Simulation summary

cobaltite (CoAsS) was studied in PET-OMat-S+D3(BJ) (machine-learned potential), where its cell volume V (Z = 4) equals 167.7 Å³. Within r²SCAN, MAX-phase Mn₂GaC is found to have a conventional cell volume (Z = 2) of 90.32 Å³. Within PET-MAD-S 1.6 (machine-learned potential), N1 P2 W3 (R32) is found to have a cell volume (hexagonal axes, 18 atoms) of 234.5 Å³ and a volume per atom of 13.03 Å³. Within LDA, Ge2 O1 S1 (P-4m2) is found to have a unit cell volume of 66.48 Å³ and a number of atoms in the cell of 4. Within rVV10, Hf1 S2 Se2 Ti1 (P1) is found to have a conventional cell volume (6 atoms) of 136.4 Å³. Within WC, In2GaAs3 (P3m1) is found to have a unit cell volume of 158.3 Å³ and a number of formula units Z of 1. Within r²SCAN, Pt2CoCu4 (C2/m) is found to have a volume of the conventional unit cell (14 atoms) of 179.9 Å³. As1 F1 Mg1 Sr1 (P4/nmm) was studied in r²SCAN, where its unit cell volume equals 166.2 Å³ and its number of formula units Z equals 2. Within r²SCAN, cubic LiI is found to have a cell volume V of 218.5 Å³, a number of formula units Z of 4 and a volume per atom of 27.31 Å³. Within r²SCAN, CrAu3 (I4/mmm) is found to have a cell volume of 272.8 Å³ and a number of formula units Z of 4. Mo3 Nb1 Ta1 (R3m) was studied in PBE, where its unit cell volume (hexagonal axes, Z = 3) equals 249.9 Å³. Within r²SCAN+U, Na2 Ni1 O4 Sn1 (P2/c) is found to have a unit cell volume of 179.4 Å³ and a number of atoms in the cell of 16. Al2 K1 Zn2 (I4/mmm) was studied in LDA, where its cell volume (Z = 2) equals 206.1 Å³. K1 O2 Yb1 (I-42d) was studied in r²SCAN, where its conventional cell volume (16 atoms) equals 313.0 Å³. Al5 As2 P2 Sb1 (Imm2) was studied in LDA, where its cell volume equals 449.0 Å³ and its number of atoms in the cell equals 20. Ge2 Ni1 Pt1 (P2₁/m) was studied in PBEsol, where its cell volume V equals 117.6 Å³ and its number of formula units Z equals 2. Nb2Mo3 (R-3m) was studied in r²SCAN, where its cell volume V (hexagonal axes) equals 247.4 Å³ and its number of formula units Z equals 3. Within PBE, Cd1 Co4 Mg1 O6 (P3m1) is found to have a volume of the conventional unit cell of 151.8 Å³ and a number of formula units Z of 1. chalcopyrite ZnSiP₂ (I-42d) was studied in PBEsol, where its cell volume V equals 299.8 Å³, its number of atoms in the cell equals 16 and its volume per atom equals 18.74 Å³. Within revPBE, Al1 Ga1 P2 (P-4m2) is found to have a volume of the unit cell of 85.83 Å³ and a number of atoms in the cell of 4. MnAl2Si (P42/mnm) was studied in r²SCAN, where its volume of the conventional unit cell (16 atoms) equals 241.9 Å³ and its volume per atom equals 15.12 Å³. Ag1 Mg1 Sr1 (Pnma) was studied in r²SCAN, where its unit cell volume (12 atoms) equals 334.1 Å³. Ag1 Cu1 O8 Sr2 Y2 (Amm2) was studied in r²SCAN, where its cell volume V equals 368.1 Å³ and its number of atoms in the cell equals 28. Within PET-OMat-S (machine-learned potential), Cu2 In2 S1 Se3 (C2) is found to have a conventional cell volume (16 atoms) of 390.2 Å³.